DFT results

1. Tl₈Po₃ [No. 12]: r2SCAN+rVV10 nearest neighbours (Tl–Po) 3.44 Å, nearest neighbours (Tl–Tl) 3.44 Å
2. Sc₄BBr₂Cl₃ [No. 12]: r2SCAN nearest neighbours (Sc–B) 2.29 Å, nearest neighbours (Sc–Cl) 2.56 Å, nearest neighbours (Sc–Br) 2.74 Å
3. La2Au4ZnGa3 [P-4m2]: r2SCAN nearest neighbours (Au–Ga) 2.52 Å, nearest neighbours (Au–Zn) 2.60 Å, nearest neighbours (La–Au) 3.40 Å
4. TiH₂Te₂ [No. 12]: r2SCAN+rVV10 nearest neighbours (H–H) 0.75 Å, nearest neighbours (Ti–Te) 2.77 Å
5. LaK₂RbCl₆ [No. 146]: r2SCAN+rVV10 nearest neighbours (La–Cl) 2.80 Å, nearest neighbours (K–Cl) 3.05 Å, nearest neighbours (Rb–Cl) 3.17 Å
6. Al₄PdSr₂Si₃ [No. 115]: r2SCAN nearest neighbours (Al–Si) 2.53 Å, nearest neighbours (Pd–Al) 2.53 Å, nearest neighbours (Sr–Al) 3.35 Å
7. PuSF [No. 129]: r2SCAN nearest neighbours (Pu–F) 2.54 Å, nearest neighbours (Pu–S) 2.86 Å
8. Cs2BrClF8 [Immm]: r2SCAN nearest neighbours (Cl–F) 1.82 Å, nearest neighbours (Br–F) 1.90 Å, nearest neighbours (Cs–F) 3.03 Å
9. Ga₅Co₂Ba [No. 71]: r2SCAN nearest neighbours (Co–Ga) 2.25 Å, nearest neighbours (Ba–Ga) 3.44 Å
10. Pt₃PdY₄ [No. 25]: r2SCAN nearest neighbours (Pd–Pt) 2.86 Å, nearest neighbours (Y–Pt) 2.86 Å, nearest neighbours (Y–Pd) 2.92 Å
11. Ag₂SrGeTe₄ [No. 23]: r2SCAN+rVV10 nearest neighbours (Ge–Te) 2.60 Å, nearest neighbours (Ag–Te) 2.74 Å, nearest neighbours (Sr–Te) 3.49 Å
12. Al₃CuIr₂Sc₃ [No. 189]: r2SCAN nearest neighbours (Cu–Al) 2.51 Å, nearest neighbours (Ir–Al) 2.64 Å, nearest neighbours (Sc–Ir) 2.77 Å
13. CaAu2Ga2 [I4/mmm]: r2SCAN nearest neighbours (Au–Ga) 2.60 Å, nearest neighbours (Ca–Au) 3.28 Å
14. CuS₂F [No. 20]: r2SCAN+rVV10 nearest neighbours (S–S) 1.93 Å, nearest neighbours (Cu–F) 1.97 Å
15. orthorhombic MnYO₃: r2SCAN+U nearest neighbours (Mn–O) 1.91 Å, nearest neighbours (Y–O) 2.25 Å
16. CrPaRuO6 [P-31c]: r2SCAN+U nearest neighbours (Cr–O) 1.99 Å, nearest neighbours (Ru–O) 2.02 Å, nearest neighbours (Pa–O) 2.17 Å
17. Y2Pt3AuGa4 [P-4m2]: r2SCAN nearest neighbours (Pt–Ga) 2.42 Å, nearest neighbours (Au–Ga) 2.55 Å, nearest neighbours (Y–Pt) 3.20 Å
18. InTa7O19 [P-6c2]: r2SCAN nearest neighbours (Ta–O) 1.91 Å, nearest neighbours (In–O) 2.32 Å
19. Au₂Ru₂Ce₃Si₄ [No. 71]: r2SCAN nearest neighbours (Ru–Si) 2.38 Å, nearest neighbours (Si–Si) 2.38 Å, nearest neighbours (Au–Si) 2.48 Å, nearest neighbours (Ce–Ru) 3.18 Å, nearest neighbours (Ce–Si) 3.23 Å
20. Sr4Ce3NpN8 [R-3m]: r2SCAN nearest neighbours (Np–N) 2.40 Å, nearest neighbours (Ce–N) 2.43 Å, nearest neighbours (Sr–N) 2.72 Å
21. LaCu3Ti4O12 [Im-3]: r2SCAN+U nearest neighbours (Ti–O) 1.97 Å, nearest neighbours (Cu–O) 2.02 Å, nearest neighbours (La–O) 2.61 Å
22. Cu₃MnTi₈ [No. 123]: r2SCAN nearest neighbours (Ti–Cu) 2.69 Å, nearest neighbours (Ti–Mn) 2.79 Å
23. CoNiSb6 [C2/m]: r2SCAN nearest neighbours (Co–Sb) 2.53 Å, nearest neighbours (Ni–Sb) 2.56 Å
24. C₁₅H₅BBr₂Cl₄F₂N₂O [No. 2]: r2SCAN+rVV10 nearest neighbours (C–Br) 1.85 Å
25. Y₂MgCBi [No. 123]: r2SCAN nearest neighbours (Mg–C) 2.20 Å, nearest neighbours (Y–C) 2.49 Å, nearest neighbours (Y–Bi) 3.33 Å
26. LaIrC2 [Cc]: r2SCAN nearest neighbours (C–C) 1.37 Å, nearest neighbours (Ir–C) 2.05 Å, nearest neighbours (La–C) 2.83 Å
27. IrFe₂Mn [No. 139]: r2SCAN nearest neighbours (Fe–Fe) 2.60 Å, nearest neighbours (Mn–Ir) 2.60 Å
28. Y8CAs3S3 [R-3m]: r2SCAN nearest neighbours (Y–C) 2.57 Å, nearest neighbours (Y–S) 2.80 Å, nearest neighbours (Y–As) 2.81 Å
29. Y₂CS [No. 194]: r2SCAN nearest neighbours (Y–C) 2.53 Å, nearest neighbours (Y–S) 2.85 Å
30. FeRh12B6 [Im-3]: r2SCAN nearest neighbours (B–B) 1.81 Å, nearest neighbours (Rh–B) 2.10 Å, nearest neighbours (Fe–Rh) 2.70 Å
31. Ru₂ScSi₂ [No. 139]: r2SCAN nearest neighbours (Ru–Si) 2.34 Å, nearest neighbours (Sc–Ru) 3.10 Å
32. ordered HgTe₀.₈S₀.₂ [No. 160]: r2SCAN+rVV10 nearest neighbours (Hg–S) 2.55 Å, nearest neighbours (Hg–Te) 2.80 Å